First-principles data

- cotunnite hafnia, Hf self-interstitial: HSE06 transition level above valence band (+4/+3) 2.73 eV, transition level below conduction band (+4/+3) 2.25 eV, transition level above valence band (+3/+2) 2.95 eV, transition level below conduction band (+3/+2) 2.03 eV
- K2Zr(BO3)2 in R-3m, Zr on K's site: HSE06 transition level above valence band (+3/+2) 2.40 eV, transition level below conduction band (+3/+2) 2.89 eV, transition level above valence band (+2/+1) 3.51 eV, transition level below conduction band (+2/+1) 1.79 eV, transition level above valence band (+1/0) 4.39 eV, transition level below conduction band (+1/0) 0.91 eV
- tetragonal Rb₂K₂OI₂ in I4/mmm, no. 139, I-on-O antisite: HSE06 (remark: further charges may be stable) transition level above valence band (+1/0) 2.30 eV, transition level below conduction band (+1/0) 0.14 eV
- AlWO4 in C2/m, Cl on O's site, site 4i at 0.1 0 0.8: HSE06 (remark: further charges may be stable) transition level above valence band (+1/0) 1.77 eV, transition level below conduction band (+1/0) 0.57 eV
- SrLaGaO4 in I4mm, Fe on Ga's site: HSE06 transition level above valence band (+2/+1) 0.86 eV, transition level below conduction band (+2/+1) 3.92 eV, transition level above valence band (+1/0) 1.24 eV, transition level below conduction band (+1/0) 3.55 eV, transition level above valence band (0/-1) 3.57 eV, transition level below conduction band (0/-1) 1.21 eV
- trigonal MgZn₄S₅ in P3m1, no. 156, missing Mg atom, Wyck. 1a, frac. coords. 0 0 0: r²SCAN with HSE06 band edges transition level above valence band (-1/-2) 1.29 eV, transition level below conduction band (-1/-2) 2.16 eV
- monoclinic Ba₂ZnO₃ in C2/c, no. 15, missing Zn atom: r²SCAN with HSE06 band edges (remark: further charges may be stable) transition level above valence band (+1/-1) 0.94 eV, transition level below conduction band (+1/-1) 3.47 eV, transition level above valence band (-1/-2) 1.18 eV, transition level below conduction band (-1/-2) 3.23 eV
- monoclinic RuAsSe in P2₁, no. 4, missing As atom, Wyck. 2a, frac. coords. 0.35 0.63 0.38: r²SCAN with HSE06 band edges transition level above valence band (0/-1) 0.91 eV, transition level below conduction band (0/-1) 0.78 eV
- monoclinic SnNb₂O₆ (tin niobate) in C2/c, no. 15, In-for-Sn substitution: HSE06 transition level above valence band (+1/0) 1.03 eV, transition level below conduction band (+1/0) 1.47 eV, transition level above valence band (0/-1) 1.33 eV, transition level below conduction band (0/-1) 1.17 eV
- tetragonal SrBe₂N₂ in I4/mcm, no. 140, S-for-N substitution: DD-RSH-CAM transition level above valence band (+1/0) 3.80 eV, transition level below conduction band (+1/0) 0.04 eV
- antifluorite potassium telluride, Te self-interstitial: HSE06 transition level above valence band (+2/0) 0.46 eV, transition level below conduction band (+2/0) 2.54 eV, transition level above valence band (0/-1) 2.16 eV, transition level below conduction band (0/-1) 0.83 eV, transition level above valence band (-1/-2) 2.20 eV, transition level below conduction band (-1/-2) 0.80 eV
- Cu2InAlSe4 in I-4, Cu vacancy, site 2c at 0 0.5 0.25: HSE06 transition level above valence band (0/-1) 0.08 eV, transition level below conduction band (0/-1) 1.39 eV
- C in Fd-3m, P on C's site next to interstitial H: r2SCAN transition level above valence band (+1/0) 1.22 eV
- orthorhombic Sn₃GeO₈ in Immm, no. 71, F-for-O substitution, Wyckoff site 8m, x = 0.27, y = 0, z = 0.19: r²SCAN with HSE06 band edges transition level above valence band (+1/0) 2.85 eV, transition level below conduction band (+1/0) 0.02 eV
- diamond-cubic germanium, F interstitial defect paired with a F interstitial defect: HSE06 transition level above valence band (0/-2) 0.68 eV, transition level below conduction band (0/-2) 0.07 eV
- cubic Zn₄TeSe₃ in P4̄3m, no. 215, H interstitial defect: DD-RSH-CAM transition level above valence band (+1/-1) 1.54 eV, transition level below conduction band (+1/-1) 1.07 eV
- orthorhombic BaSi₆N₈ in Imm2, no. 44, missing N atom, multiplicity 4, Wyckoff letter c, fractional position 0.22, 0, 0.54: DD-RSH-CAM transition level above valence band (+2/+1) 0.66 eV, transition level below conduction band (+2/+1) 4.74 eV, transition level above valence band (+1/0) 3.95 eV, transition level below conduction band (+1/0) 1.45 eV, transition level above valence band (0/-1) 4.34 eV, transition level below conduction band (0/-1) 1.06 eV
- orthorhombic Ca₄(CN₂)N₂ in Pnma, no. 62, H interstitial defect: r²SCAN with HSE06 band edges transition level above valence band (+1/-1) 1.86 eV, transition level below conduction band (+1/-1) 0.93 eV
- orthorhombic BaZnSnS₄ in Fdd2, no. 43, missing S atom, Wyckoff 16b, (x, y, z) = (0.13, 0.46, 0.88): HSE06 (remark: further charges may be stable) transition level above valence band (+2/0) 1.02 eV, transition level below conduction band (+2/0) 2.40 eV
- double perovskite Sr₂ZnMoO₆ in I4/m, no. 87, Mn-for-Zn substitution: HSE06 transition level above valence band (+1/0) 2.72 eV, transition level below conduction band (+1/0) 0.92 eV
- a-Nb₀.₂₈₅₇O₀.₇₁₄₃, H-for-O substitution, site-averaged: HSE06 (remark: this method failed its lab check; a learned potential made the glass) transition level above valence band (+1/0) 3.88 eV, transition level below conduction band (+1/0) 0.43 eV, transition level above valence band (0/-1) 3.85 eV, transition level below conduction band (0/-1) 0.46 eV
- hexagonal Al₃BC₃ in P6₃cm, no. 185, missing B atom, 4b site (1/3, 2/3, 0.26): HSE06 (remark: further charges may be stable) transition level above valence band (0/-1) 1.23 eV, transition level below conduction band (0/-1) 1.34 eV, transition level above valence band (-1/-2) 2.10 eV, transition level below conduction band (-1/-2) 0.48 eV, transition level above valence band (-2/-3) 2.22 eV, transition level below conduction band (-2/-3) 0.35 eV
- wollastonite (CaSiO3) in P-1, interstitial Ca: r²SCAN with HSE06 band edges (remark: further charges may be stable) transition level above valence band (+2/+1) 5.68 eV, transition level below conduction band (+2/+1) 0.99 eV, transition level above valence band (+1/0) 5.93 eV, transition level below conduction band (+1/0) 0.73 eV
- RbBSe3 in P21/c, Br on Se's site, site 4e at 0.04 0.69 0.86: r²SCAN+rVV10 with HSE06 band edges transition level above valence band (0/-1) 1.36 eV, transition level below conduction band (0/-1) 1.14 eV
- K2Pb(SO4)2 in R-3m, interstitial H: HSE06 transition level above valence band (+1/-1) 4.25 eV, transition level below conduction band (+1/-1) 1.81 eV
- monoclinic C₂H₉BKN in P2₁/c, no. 14, Si-for-N substitution: DD-RSH-CAM transition level above valence band (+1/0) 2.71 eV, transition level below conduction band (+1/0) 4.80 eV, transition level above valence band (0/-1) 5.36 eV, transition level below conduction band (0/-1) 2.16 eV
- monoclinic SnGeS₃ in P2₁/c, no. 14, F-for-S substitution, 4e site (0.05, 0.68, 0.92): HSE06 transition level above valence band (+1/-1) 1.06 eV, transition level below conduction band (+1/-1) 1.10 eV
- a-La₀.₂Al₀.₂O₀.₆, Ag interstitial defect, site-averaged: HSE06 (remark: this method failed its lab check; a learned potential made the glass) transition level above valence band (+2/+1) 0.85 eV, transition level below conduction band (+2/+1) 4.41 eV, transition level above valence band (+1/0) 4.10 eV, transition level below conduction band (+1/0) 1.17 eV
- monoclinic CaGe₄O₉ in C2, no. 5, missing Ge atom, multiplicity 4, Wyckoff letter c, fractional position 0.22, 0.29, 0.32: HSE06 (remark: further charges may be stable) transition level above valence band (0/-1) 2.91 eV, transition level below conduction band (0/-1) 2.25 eV, transition level above valence band (-1/-2) 3.04 eV, transition level below conduction band (-1/-2) 2.13 eV, transition level above valence band (-2/-4) 3.23 eV, transition level below conduction band (-2/-4) 1.93 eV
- cubic Ca₆SnO₈ in Fm3̄m, no. 225, Sn-on-Ca antisite: HSE06 (remark: further charges may be stable) transition level above valence band (+2/0) 3.29 eV, transition level below conduction band (+2/0) 1.62 eV
- HfZrO₄ (HZO) in Pc, no. 7, Y-for-Zr substitution paired with a H interstitial defect, modeled as an ordered alloy: PBE0 transition level above valence band (+1/0) 0.85 eV, transition level above valence band (0/-2) 4.42 eV
- LaGaOS2 in Pbcm, Ga vacancy: r²SCAN with HSE06 band edges transition level above valence band (+1/-1) 0.67 eV, transition level below conduction band (+1/-1) 2.37 eV, transition level above valence band (-1/-3) 1.35 eV, transition level below conduction band (-1/-3) 1.69 eV